Calculated properties

tetragonal BaGeRhSi2 (I4mm)
functional: r2SCAN+SOC
unit cell volume (10 atoms): 200.1 Å³

tetragonal SiTaV (P4/nmm)
functional: r2SCAN+SOC
conventional cell volume: 87.02 Å³
number of formula units Z: 2
volume per atom: 14.50 Å³

hexagonal MgO6Sc2Sn (P-6m2)
functional: optPBE-vdW
volume of the conventional unit cell: 123.8 Å³
number of atoms in the cell: 10

tetragonal CuPd3Zr2 (P4mm)
functional: DFT (r2SCAN)
cell volume: 100.5 Å³
number of formula units Z: 1

orthorhombic HfO4Sn (Pnc2)
functional: DFT-PBEsol
unit-cell volume (12 atoms): 144.5 Å³
volume per atom: 12.04 Å³

YNi4Si (Cmmm)
functional: SG4
unit cell volume: 158.0 Å³
number of atoms in the cell: 12
volume per atom: 13.17 Å³

trigonal GaSi5 (P-3m1)
functional: PET-MAD-S 1.6 (machine-learned potential)
remark: doubtful: it relaxed to a cell whose proportions differ from the given one's by over 8%
unit-cell volume: 87.93 Å³
number of formula units Z: 1

CrPd2Pt5 (I4/mmm)
functional: DFT (r2SCAN)
unit cell volume (16 atoms): 239.2 Å³
volume per atom: 14.95 Å³

L10 FePt (P4/mmm)
functional: SevenNet-0 (machine-learned potential)
unit-cell volume (2 atoms): 28.10 Å³

L11 CoPt
functional: SCAN
unit cell volume (hexagonal axes): 77.84 Å³
number of atoms in the cell: 6

hexagonal Cs3F8Ta (P63mc)
functional: DFT (r2SCAN)
unit-cell volume: 482.6 Å³
number of atoms in the cell: 24
volume per atom: 20.11 Å³

trigonal AsO6PtSr (P312)
functional: DFT (r2SCAN)
unit cell volume (Z = 1): 120.2 Å³

Si5Sn (P3m1)
functional: PET-OMAD-S (machine-learned potential)
unit cell volume: 132.9 Å³
number of atoms in the cell: 6

monoclinic Cl4CrNa2 (P21/c)
functional: r2SCAN+U
unit cell volume: 315.6 Å³
number of formula units Z: 2
volume per atom: 22.54 Å³

ZrNi4P2 (P42/mnm)
functional: DFT (r2SCAN)
volume of the conventional unit cell (14 atoms): 168.6 Å³
volume per atom: 12.04 Å³

NiO2 (R-3m)
functional: DFT (LDA)
remark: doubtful: it relaxed to a cell whose proportions differ from the given one's by over 8%
cell volume V (hexagonal axes, 9 atoms): 83.39 Å³